Simulation summary

When TaTiVHfS8 (P2/m) is calculated with r2SCAN+D3(BJ), the net magnetic moment is 0.16 μB/atom.
We ran B3LYP on AgAlTe2 (I-42d) and found that its net magnetic moment is 0.00 μB/atom.
We ran r2SCAN+U on Na2AgUCl8 (P2/m) and found that its net magnetic moment is 0.00 μB/atom.
When SrNi4O8 (R-3m) is calculated with r²SCAN, the net magnetic moment is 0.15 μB/atom.
We ran SCAN+rVV10 on RuNi2Pt2Pd (P4/mmm) and found that its net magnetic moment is 0.32 μB/atom.
We ran optB86b-vdW on 1T-VS2 ([11-20], [0001] shear strain component = +3.38%) and found that its net magnetic moment is 0.19 μB/atom.
We ran r2SCAN+rVV10 on C28H18Br4CuF2N2O2 (C2) and found that its net magnetic moment is 0.02 μB/atom.
We ran r2SCAN+U on Ce2SiO4Se (Pbcm) and found that its net magnetic moment is 0.25 μB/atom.